Simulation summary

| crystal | symmetry | functional | result |
|---|---|---|---|
| Cu₃AuSn₆ | R3̄m | HSEsol | volume of the conventional unit cell (hexagonal axes, Z = 3) 629.3 Å³ |
| Ti₂W₃C₂N₃ | P6̄m2 | MACE-MPA-0 (machine-learned potential) | cell volume V 100.3 Å³; number of formula units Z 1 |
| YOs₂GeAs | I4mm | HSE06 | cell volume 175.2 Å³; number of atoms in the cell 10 |
| Ag₂CuO(SeO₃) | P2₁/m | r²SCAN+rVV10 | conventional cell volume (Z = 2) 214.6 Å³ |
| SrIn₂Sn₆ | Cmmm | r²SCAN | unit cell volume 511.6 Å³; number of atoms in the cell 18; volume per atom 28.42 Å³ |
| Zn3TeO6 | Ia-3 | r²SCAN | unit cell volume 888.0 Å³; number of atoms in the cell 80 |
| HfAlNbN3 | P3m1 | PBEsol | unit cell volume 61.39 Å³; number of atoms in the cell 6; volume per atom 10.23 Å³ |
| Sn₂S₃Te | P3̄m1 | r²SCAN+D3(BJ) | conventional cell volume 308.3 Å³; number of atoms in the cell 12 |
| ScMg₃Al₅C₆ | P31m | r²SCANh | unit cell volume 178.2 Å³; number of atoms in the cell 15 |
| CoCu | Pm-3m | PBEsol | unit-cell volume 21.89 Å³; number of formula units Z 1; volume per atom 10.95 Å³ |
| In₄GaAlAs₆ | P3m1 | PET-MAD-S 1.6 (machine-learned potential) | unit cell volume 318.6 Å³; number of atoms in the cell 12 |
| CaMn₃O₄ | P2₁2₁2 | r²SCAN | conventional cell volume 189.1 Å³; number of formula units Z 2 |
| Y₆AlC₂Pb | P4/mmm | LDA | unit cell volume (Z = 1) 221.5 Å³ |
| Sr₂TiGeO₆ | I4₁/amd | r²SCAN | unit cell volume 918.4 Å³; number of formula units Z 8 |
| AgNiP | F4̄3m | WC | conventional cell volume (12 atoms) 176.3 Å³ |
| LiCrO(AsO₄) | Pc | r²SCAN+U | unit-cell volume (16 atoms) 184.6 Å³ |
| AlZrSe₃ | P2₁/c | r²SCAN | unit cell volume (Z = 4) 534.2 Å³ |
| In₃PAsSb | Imm2 | PBE | volume of the unit cell (Z = 2) 368.2 Å³ |
| VNiP | P4/nmm | r²SCAN | cell volume V 69.54 Å³; number of atoms in the cell 6 |
| H₃OI | R3m | HSE06+D3 | unit cell volume (hexagonal axes) 259.0 Å³; number of atoms in the cell 15 |
| BaNiAs | P6₃/mmc | PBE | volume of the unit cell 145.6 Å³; number of atoms in the cell 6 |
| MnP-type PtGe | - | HSE12s+SOC | unit cell volume (8 atoms) 129.2 Å³ |
| B2 ZrCo | - | HSE06 | conventional cell volume 34.08 Å³; number of atoms in the cell 2 |
| LiBeN | P21/c | vdW-DF3-opt2 | unit cell volume 100.6 Å³; number of atoms in the cell 12 |
| θ-TaN | P6̄m2 | MACE-MPA-0 (machine-learned potential) | cell volume V (Z = 1) 21.71 Å³ |
| HfNiZn₂ | F4̄3m | r²SCAN | volume of the unit cell (Z = 4) 230.6 Å³; volume per atom 14.41 Å³ |
| Ca₃Au₈In | R3m | r²SCAN | unit-cell volume (hexagonal axes) 751.3 Å³; number of formula units Z 3 |
| Y₂ScInN₄ | P2/m | RPBE | unit cell volume 110.9 Å³; number of atoms in the cell 8; volume per atom 13.87 Å³ |
| CsBiBr₂F₂ | P4/mmm | r²SCAN | cell volume 197.1 Å³; number of atoms in the cell 6; volume per atom 32.85 Å³ |
| CaY₂Sn | P4/mmm | PBEsol | cell volume V (4 atoms) 111.1 Å³ |
| AgRuVO₆ | C2/c | r²SCAN | volume of the unit cell (Z = 4) 410.8 Å³ |
| K₂InBrCl₂ | Immm | optB86b-vdW | volume of the conventional unit cell (Z = 2) 390.7 Å³ |